Simulation summary

With r²SCAN, we obtain for Au4HfTi (space group P4/mmm) a bulk modulus B of 162 GPa.

Calculations on Al2Au2Cu3 (space group C2/m) with r²SCAN yield a bulk modulus B of 145 GPa.